## Sr₅InAl₂ (space group I4/mcm)
r²SCAN results
shear modulus: 13.1 GPa
Young's modulus: 33.3 GPa
Poisson ratio: 0.27
density: 3.28 g/cm³
hydrostatic bulk modulus: 24.2 GPa
universal anisotropy index: 1.1